[rev-vdW-DF2] calcium indium sulfide (CaIn₂S₄) [R3m, #160]: conventional cell volume (hexagonal axes, Z = 3) = 541.4 Å³
[PBEsol] AgCuZnSnTe4 [I-4]: conventional cell volume = 472.3 Å³, number of formula units Z = 2
[HSE06] SrBa₃O₄ [Pm-3m, #221]: conventional cell volume = 161.9 Å³, number of formula units Z = 1
[r2SCAN+U] SnCr₂SrO₆ [R3, #146]: conventional cell volume (hexagonal axes, Z = 3) = 344.7 Å³, volume per atom = 11.49 Å³